compound & symmetry & functional & modulus of rigidity (G) [GPa] & E-modulus [GPa] \\
\hline
tetragonal Ti2W3Pt & P4/mmm, tetragonal & r2SCAN & 100 & 263 \\